| formula | symmetry | theory | result |
|---|---|---|---|
| ordered In0.5Ga0.5 | Pmmn, orthorhombic | r²SCAN | electron occupation of the 5s subshell per indium atom 1.3; occupied In 5s band center relative to the Fermi level -4.40 eV; electron occupation of the 5p subshell per indium atom 1.6; occupied In 5p band center relative to the Fermi level -3.83 eV; electron occupation of the 4s subshell per gallium atom 1.3; occupied Ga 4s band center relative to the Fermi level -5.23 eV |
| Pd6AuH3 | P1, triclinic | r²SCAN | electron occupation of the 4d subshell per palladium atom 9.3; occupied Pd 4d band center relative to the Fermi level -2.34 eV; electron occupation of the 5d subshell per gold atom 9.7; occupied Au 5d band center relative to the Fermi level -3.76 eV; electron occupation of the 1s subshell per hydrogen atom 1.0; occupied H 1s band center relative to the Fermi level -7.35 eV |
| MnRhGe | Pnma | r²SCAN | electron occupation of the 3d subshell per manganese atom 5.5; occupied Mn 3d band center relative to the Fermi level -3.16 eV; electron occupation of the 4d subshell per rhodium atom 8.4; occupied Rh 4d band center relative to the Fermi level -3.07 eV; electron occupation of the 4s subshell per germanium atom 1.4; occupied Ge 4s band center relative to the Fermi level -9.74 eV |
| BaSr2PbS4 | Imma, orthorhombic | r²SCAN+rVV10 | electron occupation of the 5p subshell per barium atom 6.0; occupied Ba 5p band center relative to the valence band maximum -11.62 eV; electron occupation of the 6s subshell per lead atom 2.0; occupied Pb 6s band center relative to the valence band maximum -6.55 eV; electron occupation of the 6p subshell per lead atom 1.6; electron occupation of the 3p subshell per sulfur atom 5.3 |
| LaYMg14 | Amm2, orthorhombic | r²SCAN | electron occupation of the 5d subshell per lanthanum atom 3.6; occupied La 5d band center relative to the Fermi level -1.21 eV; electron occupation of the 4f subshell per lanthanum atom 0.1; occupied La 4f band center relative to the Fermi level -0.85 eV; electron occupation of the 4d subshell per yttrium atom 2.7; occupied Y 4d band center relative to the Fermi level -1.20 eV |
| Pt4ZnSi3 | Pm | r²SCAN | electron occupation of the 5d subshell per platinum atom 9.0; occupied Pt 5d band center relative to the Fermi level -4.39 eV; electron occupation of the 3d subshell per zinc atom 10; occupied Zn 3d band center relative to the Fermi level -7.35 eV; electron occupation of the 3p subshell per silicon atom 2.8; occupied Si 3p band center relative to the Fermi level -4.78 eV |
| Ba3LaRh2O9 | P-3m1, trigonal | r²SCAN | electron occupation of the 5p subshell per barium atom 5.9; occupied Ba 5p band center relative to the Fermi level -11.80 eV; electron occupation of the 5d subshell per lanthanum atom 1.4; occupied La 5d band center relative to the Fermi level -3.48 eV; electron occupation of the 4f subshell per lanthanum atom 0.3; occupied La 4f band center relative to the Fermi level -2.53 eV |
| C14H14Cl2CuN2 | P-1 | r²SCAN+rVV10 | electron occupation of the 2p subshell per carbon atom 2.8; occupied C 2p band center relative to the valence band maximum -4.87 eV; electron occupation of the 3p subshell per chlorine atom 5.6; occupied Cl 3p band center relative to the valence band maximum -1.59 eV |
| NiZr6Br15 | Im-3m, cubic | r²SCAN+rVV10 | electron occupation of the 3d subshell per nickel atom 8.6; occupied Ni 3d band center relative to the Fermi level -3.46 eV; electron occupation of the 4d subshell per zirconium atom 2.8; occupied Zr 4d band center relative to the Fermi level -3.82 eV; electron occupation of the 4p subshell per bromine atom 5.3; occupied Br 4p band center relative to the Fermi level -4.44 eV |
| C5H9CuNO5 | P-1, triclinic | r²SCAN+rVV10 | electron occupation of the 2p subshell per carbon atom 2.5; occupied C 2p band center relative to the valence band maximum -5.80 eV; electron occupation of the 2p subshell per oxygen atom 4.7; occupied O 2p band center relative to the valence band maximum -4.27 eV |
| K2BaPuBr8 | P2/m, monoclinic | r²SCAN+U | electron occupation of the 3p subshell per potassium atom 6.0; occupied K 3p band center relative to the valence band maximum -12.38 eV; electron occupation of the 5p subshell per barium atom 6.0; occupied Ba 5p band center relative to the valence band maximum -11.79 eV; electron occupation of the 6d subshell per plutonium atom 2.2; electron occupation of the 5f subshell per plutonium atom 4.9 |
| Zr3PtGa3 | C2/m | r²SCAN | electron occupation of the 4d subshell per zirconium atom 3.0; occupied Zr 4d band center relative to the Fermi level -1.85 eV; electron occupation of the 5d subshell per platinum atom 8.8; occupied Pt 5d band center relative to the Fermi level -4.04 eV; electron occupation of the 4s subshell per gallium atom 1.1; occupied Ga 4s band center relative to the Fermi level -6.81 eV |
| LaPS4 | I41/acd, tetragonal | r²SCAN+rVV10 | electron occupation of the 5d subshell per lanthanum atom 1.7; electron occupation of the 4f subshell per lanthanum atom 0.2; occupied La 4f band center relative to the valence band maximum -1.04 eV; electron occupation of the 3p subshell per phosphorus atom 2.8; electron occupation of the 3p subshell per sulfur atom 4.6; occupied S 3p band center relative to the valence band maximum -2.00 eV |
| Sc2MgGaC | P4/mmm, tetragonal | r²SCAN | electron occupation of the 3d subshell per scandium atom 1.8; occupied Sc 3d band center relative to the Fermi level -1.91 eV; electron occupation of the 4s subshell per gallium atom 1.4; occupied Ga 4s band center relative to the Fermi level -6.05 eV; electron occupation of the 4p subshell per gallium atom 2.9; occupied Ga 4p band center relative to the Fermi level -1.47 eV |
| Y2OTe2 | C2/m, monoclinic | r²SCAN+rVV10 | electron occupation of the 4d subshell per yttrium atom 1.7; occupied Y 4d band center relative to the valence band maximum -3.48 eV; electron occupation of the 2p subshell per oxygen atom 4.9; occupied O 2p band center relative to the valence band maximum -4.55 eV; electron occupation of the 5s subshell per tellurium atom 1.7; occupied Te 5s band center relative to the valence band maximum -10.76 eV |
| Rb7TeCl5 | Cmcm, orthorhombic | r²SCAN+rVV10 | electron occupation of the 4p subshell per rubidium atom 6.0; occupied Rb 4p band center relative to the valence band maximum -11.47 eV; electron occupation of the 5s subshell per tellurium atom 1.8; occupied Te 5s band center relative to the valence band maximum -8.99 eV; electron occupation of the 5p subshell per tellurium atom 5.4; occupied Te 5p band center relative to the valence band maximum -0.67 eV |
| Ti2NiCu | Pmm2, orthorhombic | r²SCAN | electron occupation of the 3d subshell per titanium atom 3.0; occupied Ti 3d band center relative to the Fermi level -1.92 eV; electron occupation of the 3d subshell per nickel atom 8.8; occupied Ni 3d band center relative to the Fermi level -2.45 eV; electron occupation of the 3d subshell per copper atom 9.6; occupied Cu 3d band center relative to the Fermi level -3.78 eV |
| Sc2Co5SnSi2 | P4/mbm, tetragonal | r²SCAN | electron occupation of the 5p subshell per tin atom 3.0; occupied Sn 5p band center relative to the Fermi level -3.77 eV; electron occupation of the 3p subshell per silicon atom 3.1; occupied Si 3p band center relative to the Fermi level -4.31 eV |
| Y3Pd12Sb | P4/mmm, tetragonal | r²SCAN | electron occupation of the 5p subshell per antimony atom 3.0; occupied Sb 5p band center relative to the Fermi level -4.97 eV |
| CeRu2Al10 | Cmcm, orthorhombic | r²SCAN | electron occupation of the 3p subshell per aluminum atom 2.1; occupied Al 3p band center relative to the Fermi level -3.95 eV |
| EuHfGe2O7 | C2 | r²SCAN | electron occupation of the 5d subshell per europium atom 0.8; occupied Eu 5d band center relative to the Fermi level -6.79 eV; occupied Eu 4f band center relative to the Fermi level -0.11 eV; electron occupation of the 5d subshell per hafnium atom 1.6; occupied Hf 5d band center relative to the Fermi level -7.49 eV |
| HfCoRhIn | F-43m | r²SCAN | electron occupation of the 5s subshell per indium atom 1.1; occupied In 5s band center relative to the Fermi level -6.82 eV; electron occupation of the 5p subshell per indium atom 2.5; occupied In 5p band center relative to the Fermi level -3.32 eV |
| La4SiO8 | Pnma, orthorhombic | r²SCAN | electron occupation of the 2p subshell per oxygen atom 4.8; occupied O 2p band center relative to the valence band maximum -1.69 eV |
| LuBiRu2O7 | Imma, orthorhombic | r²SCAN | electron occupation of the 6p subshell per bismuth atom 1.2; occupied Bi 6p band center relative to the valence band maximum -5.45 eV; electron occupation of the 4d subshell per ruthenium atom 5.9; occupied Ru 4d band center relative to the valence band maximum -3.55 eV; electron occupation of the 2p subshell per oxygen atom 4.9; occupied O 2p band center relative to the valence band maximum -4.52 eV |